Computed values

At the r2SCAN level, Be2CdHgTe4 (I-4, No. 82) shows a total magnetic moment of 0.00 μB per formula unit.
At the rev-vdW-DF2 level, ZrCrTe4 (P2/m, No. 10) (remark: the magnetic order is undecided) shows a total magnetic moment of 2.5 μB per formula unit.
At the PBE+U level, Ga2V2BaO7 (P1, No. 1) (remark: another spin order may be lower) shows a total magnetic moment of 4.00 μB per formula unit.
According to PBE, low-temperature Ti3Na2Cl8 has a total magnetic moment of 0.00 μB per formula unit.
According to PBEsol, GaCdSbTe (R3m, No. 160) has a total magnetic moment of 0.00 μB per formula unit.
At the PBEsol level, VTiLa2O6 (Fm-3m, No. 225) (remark: another spin order may be lower) shows a total magnetic moment of 1.44 μB per formula unit.
According to r2SCAN, MgY2As2Te (P4/nmm, No. 129) has a total magnetic moment of 0.00 μB per formula unit.
At the r2SCAN level, Au2BaP4 (Fddd, No. 70) shows a total magnetic moment of 0.00 μB per formula unit.
According to optB88-vdW, AcN (Fm-3m) has a total magnetic moment of 0.00 μB per formula unit.
According to r2SCAN, TaV2B4 (Immm) has a total magnetic moment of 0.00 μB per formula unit.
According to LDA, Ga4Co2Mn (P4/mmm, No. 123) (remark: other calculations of this phase find no net moment) has a total magnetic moment of 1.34 μB per formula unit.
According to r2SCAN, Th2Zr3Pt3 (Cmcm) has a total magnetic moment of 0.00 μB per formula unit.